| Crystal | Space group | Case | Method | Remark | Result |
|---|---|---|---|---|---|
| TiCo3Ni5 | Imm2 | - | DFT-PBEsol | - | theoretical density 8.891 g/cm^3; average nearest-neighbor distance ⟨d<sub>NN</sub>⟩ 2.436 Å; lattice constant a 3.520 Å; b-axis length 7.398 Å; lattice constant c 7.433 Å; average distance from Ni to its 12 nearest neighbors 2.474 Å |
| tetragonal AgMg<sub>2</sub>GaSe<sub>4</sub> | I-42m, tetragonal | at T = 300 K | r²SCAN+rVV10 | - | wavenumber below which vibrational modes carry 50% of the heat current 24 cm-1; wavenumber below which vibrational modes carry 90% of the heat current 94 cm-1 |
| rhombohedral CrMoO<sub>3</sub> | R-3, rhombohedral | - | r²SCAN+U | - | highest phonon frequency ω<sub>max</sub> 692 cm-1; highest LO phonon frequency at Γ 681 cm-1; arithmetic mean of the phonon frequencies 394 cm-1; Θ<sub>D</sub> from the first moment of the phonon DOS 756 K; width of the largest phonon bandgap 49 cm-1; ZPE 73.3 meV/atom |
| TiIrGeSi | P4mm | - | DFT-PBEsol | - | lowest q = 0 optical phonon frequency ν<sub>opt</sub> (minus sign if imaginary) 79.17 cm-1 |
| tetragonal La<sub>2</sub>Co<sub>3</sub>CuAs<sub>4</sub> | P-4m2, tetragonal | - | DFT (r2SCAN) | - | volume 17.2 Å3/atom |
| Rb2LiCeI6 | Fm-3m | - | hybrid DFT (HSE06) | - | theoretical E<sub>g</sub>^dir 4.04 eV |
| orthorhombic Ag<sub>3</sub>CuF<sub>8</sub> | C222, orthorhombic | - | r²SCAN+U | - | magnetic moment at the Cu site 0.79 μ_B |
| orthorhombic Li<sub>4</sub>P<sub>3</sub> | Pnma, orthorhombic | - | DFT (r2SCAN) | - | electronic density of states at the Fermi level N(E<sub>F</sub>) 0.093 per eV per atom |
| tetragonal SrCuTeF | P4/nmm, tetragonal | - | DFT (r2SCAN) | - | volume 20.7 Å3/atom |
| CaIr3Si7 | R-3c | (10-11) surface, ending in Si over IrSi | DFT (r2SCAN) | - | work function φ 4.31 eV |
| rhombohedral CdCl<sub>2</sub>(0001)/cubic Ge(100) heterostructure, fit 2 | - | - | r²SCAN+rVV10 with HSE06 band edges | - | VBO (film relative to the substrate) -4.41 eV; CBO (film relative to the substrate) -0.224 eV |
| rhombohedral Ba<sub>4</sub>N<sub>2</sub>ClF | R-3m, rhombohedral | - | r²SCAN+rVV10 | - | F 2p PDOS per atom integrated over occupied states 5.7; normalized first moment of the occupied F 2p projected density of states about the VBM -5.74 eV |
| rhombohedral Sr<sub>3</sub>Cr<sub>2</sub>O<sub>8</sub> | R-3m, rhombohedral | - | DFT-PBE | - | formation energy -2.50 eV per atom |
| melt-quenched amorphous In–Ga–Zn–O (16.1 at.% In, 14 at.% Ga, 12.3 at.% Zn and 57.5 at.% O) | - | - | r²SCAN+rVV10 | a learned potential made the glass | c<sub>v</sub> (harmonic, 100 K) 0.194 kJ/(kg K); c<sub>v</sub> (harmonic, 150 K) 0.280 kJ/(kg K); c<sub>v</sub> (harmonic, 200 K) 0.345 kJ/(kg K); c<sub>v</sub> (harmonic, 250 K) 0.393 kJ/(kg K); c<sub>v</sub> (harmonic, 300 K) 0.428 kJ/(kg K); c<sub>v</sub> (harmonic, 400 K) 0.472 kJ/(kg K) |
| rhombohedral RbDyS<sub>2</sub> | R-3m, rhombohedral | Rb<sub>i</sub>, optimal growth conditions for forming the defect | r²SCAN+rVV10 with HSE06 band edges | - | energy of formation for net charge +1 with the electron chemical potential at the VBM 0.01 eV; energy of formation for net charge 0 with the electron chemical potential at the VBM 3.14 eV |
| WC-type MoP | - | strained +3% in shear between [0001] and [11-20] | PET-MAD-S 1.6 (machine-learned potential) | - | lowest q = 0 optical phonon frequency ν<sub>opt</sub> (minus sign if imaginary) 327.1 cm-1 |